Calculated properties

La7Pd3 (space group P63mc), dilute Sb solute; r²SCAN; enthalpy of solution of Sb substituting for Pd: -2.77 eV; ΔH_sol(Sb on Pd site) at saturation: 0.48 eV; change in supercell volume on replacing one palladium atom with antimony: 15.1 Å^3; Sb–vacancy binding energy for Sb on the Pd site: 0.16 eV